Calculated properties

Calculations on K2Mn(OH)6 in R-3 with r2SCAN+U yield a computed smallest direct gap of 3.33 eV.
Calculations on Ba2AlMoO6 in I4/mmm with HSE06 hybrid DFT yield a computed smallest direct gap of 1.39 eV.
Calculations on monoclinic C₁₁H₈BrN₃O₃ in No. 4 with HSE06 hybrid DFT yield a computed smallest direct gap of 3.20 eV and a computed SOC-corrected band gap of 3.19 eV.
Calculations on monoclinic C₁₄H₁₄Cl₂Zr in No. 15 with HSE06 hybrid DFT yield a computed smallest direct gap of 3.32 eV and a computed SOC-corrected band gap of 3.28 eV.